Simulation summary

ordered HgTe0.75S0.25 (110) (#115) by r²SCAN -> surface ionization potential (IP) 5.3 eV
V3AsTe3 (11-20) (#176), top layer Te, then Te, VTe and V, from the bulk band edges by HSE -> surface ionization potential (IP) 5.4 eV
SrCrF6 (C2/m), (11-1) surface, ending in 2 F over SrCrF2, from the bulk band edges by r²SCAN+U -> surface ionization potential (IP) 8.4 eV
Ca6FeN5 (10-12) (#193), top layer Ca, then N, Ca, N, Ca and N, from the bulk band edges by r²SCAN -> surface ionization potential (IP) 1.9 eV
P (012) (#2) by r²SCAN+rVV10 -> surface ionization potential (IP) 6.3 eV
Ta2O5 (Pmmn), (110) surface, ending in O over TaO, from the bulk band edges by HSE -> surface ionization potential (IP) 7.7 eV
CaYIr (110) (#216), 7.1 Å film by GGA-PBEsol -> surface ionization potential (IP) 3.2 eV
9R-CsNiF3 (01-12), top layer a half-occupied layer of F, then Cs, from the bulk band edges by r²SCAN+U -> surface ionization potential (IP) 6.7 eV
InSeF (100) (#12), top layer Se, then F, from the bulk band edges by HSE -> surface ionization potential (IP) 6.5 eV
CaMgSi2P4 (I-4), (100) surface, 6.3 Å film by TASK -> surface ionization potential (IP) 5.7 eV
AgMgNiF6 (C2/c), (001) surface, ending in half a plane of Ag over 3 F, from the bulk band edges by HSE -> surface ionization potential (IP) 8.7 eV
SrMn2Sb2 (20-21) (#164), top layer a half-occupied layer of Sr, then Mn, from the bulk band edges by r²SCAN+rVV10 -> surface ionization potential (IP) 3.3 eV